Calculated properties

CoCr₃ (Pmmm) by r2SCAN meta-GGA => conventional cell volume (Z = 1) 44.41 Å³
Cd₃SSeTe (P6₃mc) by r2SCAN meta-GGA => cell volume V (12 atoms) 356.3 Å³
W₂VC₂N (Amm2) by r2SCAN meta-GGA => unit cell volume (12 atoms) 118.1 Å³
PbCdTe2 (I4/mcm) by GGA-PBE => conventional cell volume 493.6 Å³, number of formula units Z 4
SnGe₂O₄ (Pmc2₁) by GGA-PBEsol => unit-cell volume (Z = 4) 381.8 Å³
C₆H₁₀F₆N₂Si (P2/c) by PET-MAD-S 1.6+D3(BJ) (machine-learned potential) => cell volume (50 atoms) 455.5 Å³
PtSnO₄ (Cmmm) by mBEEF => unit-cell volume (12 atoms) 138.3 Å³
Al₄CoFe₄W (P4/mmm) by r2SCAN meta-GGA => conventional cell volume (Z = 2) 234.0 Å³
Pb₃Sn₂Se₂Te₃ (R3m) by r2SCAN meta-GGA => unit cell volume (hexagonal axes) 949.3 Å³, number of atoms in the cell 30, volume per atom 31.64 Å³
Ni₂Co (I4/mmm) by r2SCAN meta-GGA => unit-cell volume 63.31 Å³, number of atoms in the cell 6, volume per atom 10.55 Å³
Sn₂Cu (Fm3̄m) by HSE06 hybrid DFT => unit cell volume 269.2 Å³, number of formula units Z 4
Ta6PtPd (P4/mmm) by GGA-PBE => volume of the unit cell 139.2 Å³, number of atoms in the cell 8
ε-indium sulphide by PET-OMat-S (machine-learned potential) => unit cell volume (hexagonal axes) 687.8 Å³, number of atoms in the cell 30
Fe7Ir3PdNi3 (P4mm) by PET-OMat-S (machine-learned potential) => unit cell volume (Z = 1) 171.8 Å³
Cu₂BeBr₄ (I4̄2m) by rSCAN => unit cell volume 332.2 Å³, number of atoms in the cell 14, volume per atom 23.73 Å³
AcAlCaO₄ (I4mm) by r2SCAN meta-GGA => cell volume V 178.8 Å³, number of atoms in the cell 14, volume per atom 12.77 Å³
Li3NiMnO5 (C2) by r²SCAN+U => volume of the unit cell (40 atoms) 332.0 Å³, volume per atom 8.300 Å³
PtTiSi (F4̄3m) by r²SCANh => volume of the unit cell 200.5 Å³, number of atoms in the cell 12
GaZn₂Cu (Pmm2) by r2SCAN meta-GGA => unit-cell volume 55.32 Å³, number of formula units Z 1
AlSBr (C2/m) by r²SCAN+rVV10 => volume of the unit cell (12 atoms) 310.9 Å³
Cs₂SeI₄ (I4/mmm) by r²SCAN+D4 => cell volume V 718.6 Å³, number of formula units Z 2
RhNaTl₂F₆ (Fm3̄m) by GGA-PBEsol => cell volume 607.9 Å³, number of atoms in the cell 40
Pd₃Li₂B (P4₃32) by GGA-PBE => volume of the conventional unit cell (Z = 4) 317.0 Å³
zinc-blende SiGe (F-43m) by GGA-PBE => volume of the unit cell 176.9 Å³, number of formula units Z 4
Ni₈PtCo₂ (C2/m) by EAM (force field) => cell volume 244.2 Å³, number of atoms in the cell 22, volume per atom 11.10 Å³
Lu₂Pb₂O₅ (P2₁/m) by HSE06 hybrid DFT => unit cell volume (Z = 2) 285.8 Å³
Zn₂SSe (P4̄m2) by GGA-PBEsol => unit cell volume (4 atoms) 82.88 Å³, volume per atom 20.72 Å³
MnMg₄N₄ (P4̄3m) by PET-OMat-S (machine-learned potential) => unit cell volume 112.6 Å³, number of formula units Z 1
Co₂F₅ (P1̄) by r²SCAN+U => volume of the conventional unit cell 161.6 Å³, number of atoms in the cell 14
Al₅NbTi₂ (I4/mmm) by PET-OMAD-S (machine-learned potential) => volume of the conventional unit cell (Z = 2) 250.2 Å³
ZnSnEu₃Te₅ (R3m) by PET-OMat-S (machine-learned potential) => unit-cell volume (hexagonal axes, 30 atoms) 981.6 Å³
tin ditelluride (SnTe₂) (Pa3̄) by r2SCAN meta-GGA => unit cell volume (Z = 4) 439.7 Å³, volume per atom 36.64 Å³